DFT results

anatase TiO2 (space group I41/amd), Y on Ti's site next to a vacancy of O / HSE06 / μ_spin(q = +2): 1 μB
4H-SiC (space group P63mc), Ga on Si's site next to Sc on Si's site / HSE06 (remark: another spin is within 0.1 eV) / μ_spin(q = 0): 0 μB
wurtzite GaN (space group P6₃mc, No. 186), C-Ga pair (C_N–Gaᵢ) / HSE06 / μ_spin(q = +2): 0 μB / μ_spin(q = 0): 0 μB
HfZrO4 (space group Pc), F on O's site next to Si on Hf's site, an ordered alloy / HSE06 (remark: some electrons of F_O–Si_Hf(-5) may be the host's own; F_O–Si_Hf(-5) may not be converged) / μ_spin(q = -5): 0 μB
monoclinic HfO₂, N-H pair (N_O–Hᵢ) / HSE06 (remark: the host may rearrange around N_O–H_i(+6); N_O–H_i(+6) may not be converged) / μ_spin(q = +6): 0 μB
cubic Y₂O₃, vacancy-H pair (V_Y–Hᵢ) / HSE06 / μ_spin(q = -2): 0 μB / μ_spin(q = -4): 0 μB
cubic BAs, B vacancy (V_B) / HSE06 (remark: another spin is within 0.1 eV) / μ_spin(q = -1): 2 μB
monoclinic ZrO₂ (space group P2₁/c, No. 14), Cl-Mg pair (Cl_O–Mg_Zr) / HSE06 (remark: the host may rearrange around Cl_O–Mg_Zr(+1)) / μ_spin(q = +1): 0 μB
InGaZnO₄ (space group P2/m, No. 10), Al-vacancy pair (Al_Ga–V_In), an ordered alloy / HSE06 (remark: Al_Ga–v_In(-2) can rearrange into a lower defect; Al_Ga–v_In can rearrange into a lower defect) / μ_spin(q = -2): 1 μB
alpha-quartz SiO2 (space group P3221), S on O's site next to interstitial H / HSE06 / μ_spin(q = +1): 0 μB / μ_spin(q = -1): 0 μB
wurtzite AlN (space group P63mc), C on N's site next to Mg on Al's site / HSE06 (remark: C_N–Mg_Al(+4) can rearrange into a lower defect; C_N–Mg_Al(+4) may not be converged) / μ_spin(q = +4): 0 μB
diamond (C), H-H pair (Hᵢ–Hᵢ) / HSE06 / μ_spin(q = 0): 0 μB
α-SnO (space group P4/nmm), K on Sn's site next to a vacancy of O / HSE06 / μ_spin(q = +1): 0 μB
zinc-blende BN, substitutional S on the N site (S_N) / HSE06 / μ_spin(q = +1): 0 μB